* Bi4SiO4(CO3)4 (space group I-42d): HSE06 energy of formation -1.47 eV per atom